Computed values

We ran r²SCAN on Zn3Ga in I4/mmm, No. 139 and found that its average Bader charge of Zn is 0.04 e and its average Bader charge of Ga is -0.12 e.
We ran r²SCAN on MnPt6Au in P4/mmm, No. 123 and found that its average Bader charge of Mn is 1.14 e, its average Bader charge of Pt is -0.20 e and its average Bader charge of Au is 0.04 e.
We ran r2SCAN+rVV10 on CaYAuTe3 in C2/m, No. 12 and found that its average Bader charge of Ca is 1.48 e, its average Bader charge of Y is 1.85 e, its average Bader charge of Au is -0.42 e and its average Bader charge of Te is -0.97 e.
We ran r2SCAN+rVV10 on K4Au2BiAs in Amm2, No. 38 and found that its average Bader charge of K is 0.75 e, its average Bader charge of Au is -0.63 e, its average Bader charge of Bi is -0.82 e and its average Bader charge of As is -0.93 e.
When FeCo3Al4 in P4/mmm, No. 123 is calculated with r²SCAN, the average Bader charge of Fe is -1.38 e, the average Bader charge of Co is -2.08 e and the average Bader charge of Al is 1.91 e.
When hexagonal titanium diboride is calculated with r²SCAN, the average Bader charge of Ti is 1.54 e and the average Bader charge of B is -0.77 e.
We ran r2SCAN+rVV10 on C16H12Mn3N2O16 in P-1, No. 2 and found that its average Bader charge of N is -1.35 e, its average Bader charge of H is 0.47 e, its average Bader charge of Mn is 1.62 e, its average Bader charge of C is 0.79 e and its average Bader charge of O is -1.28 e.
When LaNi2SbAs in P4/nmm, No. 129 is calculated with r²SCAN, the average Bader charge of La is 1.56 e, the average Bader charge of Ni is -0.25 e, the average Bader charge of Sb is -0.49 e and the average Bader charge of As is -0.56 e.
We ran r2SCAN+rVV10 on CePuPBr2 in P3m1, No. 156 and found that its average Bader charge of Ce is 1.66 e, its average Bader charge of Pu is 1.55 e, its average Bader charge of P is -1.79 e and its average Bader charge of Br is -0.71 e.